First-principles data

According to DFT-PBEsol, TaNbMoP3 (Amm2) has a conventional cell volume of 180.6 Å³ and a number of formula units Z of 2.

At the PET-OMAD-S+D3(BJ) (machine-learned potential) level, rhombohedral WS<sub>2</sub> shows a conventional cell volume (hexagonal axes, 9 atoms) of 148.1 Å³.

At the DFT (LDA) level, CuAg<sub>2</sub>C<sub>3</sub>N<sub>3</sub>S<sub>3</sub> (Cm, no. 8) shows a conventional cell volume of 454.6 Å³, a number of formula units Z of 2 and a volume per atom of 18.94 Å³.

At the r2SCAN+rVV10 level, Pb<sub>2</sub>CuF<sub>6</sub> (P2<sub>1</sub>/c, no. 14) shows a conventional cell volume of 245.2 Å³, a number of formula units Z of 2 and a volume per atom of 13.62 Å³.

At the SCAN+rVV10 level, Mg4SO3 (Amm2) shows a conventional cell volume (16 atoms) of 230.7 Å³ and a volume per atom of 14.42 Å³.

At the r2SCAN+D3(BJ) level, LaYCu2Se4 (P-3m1) shows a conventional cell volume of 245.6 Å³ and a number of formula units Z of 1.

According to DFT-r2SCAN, Rb2KScF6 (I4/m) has a conventional cell volume (20 atoms) of 362.6 Å³.

At the DFT-PBEsol level, 2H-ScCuO2 (P63/mmc) shows a conventional cell volume (Z = 2) of 100.2 Å³.

According to DFT-r2SCAN, LaF<sub>3</sub> (P-3c1, no. 165) has a conventional cell volume of 328.6 Å³ and a number of atoms in the cell of 24.

At the DFT-HSE06 level, Pb2Sn2SeSTe2 (Pm) shows a conventional cell volume of 243.2 Å³, a number of formula units Z of 1 and a volume per atom of 30.39 Å³.

According to DFT-r2SCAN, Zr<sub>2</sub>TcIn (Fm-3m, no. 225) has a conventional cell volume (Z = 4) of 317.1 Å³.

At the DFT (LDA) level, ordered Li<sub>4</sub>Sr<sub>0.5</sub>Ca<sub>0.5</sub>Bi<sub>2</sub> (P2/m, no. 10) shows a conventional cell volume (14 atoms) of 312.9 Å³.

According to DFT-PBEsol, InAlAsSb (P3m1) has a conventional cell volume of 114.7 Å³, a number of formula units Z of 1 and a volume per atom of 28.68 Å³.

At the PET-OMat-S (machine-learned potential) level, AuAsTe (C2/m, no. 12) (remark: doubtful: it relaxed to a cell whose proportions differ from the given one's by over 8%) shows a conventional cell volume of 327.9 Å³ and a number of atoms in the cell of 12.

According to PET-OMat-S (machine-learned potential), stannite Cu2HgSnSe4 (I-42m) has a conventional cell volume (16 atoms) of 407.9 Å³ and a volume per atom of 25.49 Å³.

According to DFT-r2SCAN, ScAg2In4 (P4/mmm) has a conventional cell volume of 154.5 Å³ and a number of formula units Z of 1.

According to DFT-PBEsol, NbPt<sub>2</sub>Ag (P4/mmm, no. 123) has a conventional cell volume (4 atoms) of 64.29 Å³ and a volume per atom of 16.07 Å³.

According to SevenNet-l3i5 (machine-learned potential), CdMg4Te5 (Cm) has a conventional cell volume of 699.7 Å³ and a number of formula units Z of 2.

At the PET-OMat-S (machine-learned potential) level, RhAu<sub>5</sub> (C2/m, no. 12) shows a conventional cell volume of 207.2 Å³ and a number of formula units Z of 2.

According to PBEsol+D3, CaMgS<sub>2</sub>O<sub>8</sub> (P-3m1, no. 164) has a conventional cell volume of 146.6 Å³ and a number of atoms in the cell of 12.

According to DFT-r2SCAN, Pt<sub>3</sub>Si (I4/mcm, no. 140) has a conventional cell volume of 235.7 Å³ and a number of formula units Z of 4.

According to PET-OMAD-S (machine-learned potential), GaIn<sub>2</sub>P<sub>2</sub>As (P3m1, no. 156) has a conventional cell volume of 147.2 Å³, a number of atoms in the cell of 6 and a volume per atom of 24.53 Å³.

At the GFN1-xTB (tight binding) level, ordered Sn<sub>0.125</sub>Si<sub>0.875</sub> (P3m1, no. 156) shows a conventional cell volume of 184.4 Å³ and a number of atoms in the cell of 8.

At the DFT-r2SCAN level, ordered LaIn<sub>0.5</sub>Ga<sub>0.5</sub> (Fm-3m, no. 225) shows a conventional cell volume (16 atoms) of 464.0 Å³.

At the MACE-MPA-0 (machine-learned potential) level, Li<sub>2</sub>N<sub>2</sub>S<sub>3</sub>O<sub>3</sub> (C2, no. 5) shows a conventional cell volume (20 atoms) of 282.5 Å³ and a volume per atom of 14.12 Å³.

At the AM05 level, α-GaN shows a conventional cell volume (Z = 2) of 45.37 Å³.

At the DFT-r2SCAN level, CaPb<sub>2</sub>O<sub>3</sub> (Pnma, no. 62) shows a conventional cell volume of 469.7 Å³ and a number of atoms in the cell of 24.

According to MACE-MPA-0 (machine-learned potential), CsPbI<sub>2</sub>Br perovskite (P4/mmm, no. 123) has a conventional cell volume (5 atoms) of 247.8 Å³.

According to SevenNet-0 (machine-learned potential), Ru<sub>3</sub>Ir<sub>2</sub>NiAl<sub>2</sub> (P4/mmm, no. 123) has a conventional cell volume (Z = 1) of 109.3 Å³ and a volume per atom of 13.66 Å³.

At the r2SCAN+U level, Fe<sub>3</sub>O<sub>4</sub> (R-3, no. 148) shows a conventional cell volume (hexagonal axes, 126 atoms) of 1751 Å³.

According to DFT-r2SCAN, Sr<sub>4</sub>O<sub>2</sub>(SO<sub>4</sub>)S (P2<sub>1</sub>, no. 4) has a conventional cell volume (Z = 2) of 445.9 Å³ and a volume per atom of 18.58 Å³.

According to DFT (LDA), LaYO3 (R-3c) has a conventional cell volume (hexagonal axes) of 441.9 Å³ and a number of formula units Z of 6.